Calculated properties

When Ga₁₁NO₁₅ (P1, #1) is calculated with r2SCAN, the elastic stiffness constant C24 is -2.2 GPa, the elastic stiffness constant C25 is 4.1 GPa, the elastic stiffness constant C26 is -0.3 GPa, the elastic stiffness constant C34 is 1.7 GPa, the elastic stiffness constant C35 is 17.2 GPa and the elastic stiffness constant C36 is -1.8 GPa.
When Co3Ni4Pt4 (Immm) is calculated with r2SCAN, the formation energy per atom is -0.10 eV atom⁻¹.
When O₈Sr₂V₃ (C2/m, #12) is calculated with r2SCAN+U, the K/μ is 2.63, the longitudinal speed of sound is 6.32 km s⁻¹, the S-wave velocity VS is 3.18 km s⁻¹, the average elastic wave velocity vm is 3.56 km s⁻¹, the characteristic Debye temperature Θ is 450 K and the minimum lattice thermal conductivity is 1.3 W m-1 K-1.
We ran r2SCAN+rVV10 on Hf₀.₅₁Al₀.₄₉O₀.₉₅₂N₀.₅₃₅ glass (remark: a learned potential made the glass; this method failed its lab check; its conductivities tend to be low) and found that its κAF at 100 K is 0.357 W m-1 K-1, its κAF at 150 K is 0.521 W m-1 K-1, its κAF at 200 K is 0.656 W m-1 K-1, its κAF at 250 K is 0.760 W m-1 K-1, its κAF at 400 K is 0.939 W m-1 K-1 and its κAF at 500 K is 0.998 W m-1 K-1.
When CaNi₂P₂ (P4/nmm, #129) is calculated with r2SCAN, the L* value is 74, the a* (CIELAB colour) is 4, the b* value is 15 and the C*ab is 16.
We ran r2SCAN+rVV10 on BaS₄Sb₂ (P2₁/c, #14) and found that its effective mass of electrons is 1.10 m_e.
We ran r2SCAN on Au₄InTi₃ (P4/mmm, #123) and found that its electronic density of states N(EF) with SO coupling is 0.63 per eV per atom.
We ran r2SCAN+U on Cr₃O₈Ra₂Y (P4/mmm, #123) and found that its λ at the reflectance dip is 410 nm and its reflectivity at the bottom of the spectral dip is 14 %.
We ran r2SCAN on the OsTe₂Th₃ (10-1) surface (C2/m, #12) and found that its surface energy σ is 0.80 J/m².
We ran r2SCAN+rVV10 on Eu3As2S8 (R-3c) and found that its energy above hull (E_hull) is 39 meV atom⁻¹, its cohesive energy (E_coh) is 4.15 eV atom⁻¹ and its volumetric mass density is 4.41 g/cm3.
We ran r2SCAN on Sr2PtSnO6 (P21/c) (at 300 K) and found that its cubic anharmonicity of the forces at classical thermal amplitudes as a percentage of the harmonic term is 16, its four-phonon percentage of the total scattering rate of heat-carrying phonons is 10 and its tunnelling contribution as a percentage of thermal conductivity is 13.
We ran r2SCAN on Pd₅Si₂Y₂ (P4/mmm, #123) and found that its elastic stiffness constant C11 is 190 GPa, its elastic stiffness constant C12 is 109 GPa, its elastic stiffness constant C13 is 114 GPa, its elastic stiffness constant C33 is 210 GPa, its elastic stiffness constant C44 is 75.7 GPa and its elastic stiffness constant C66 is 63.7 GPa.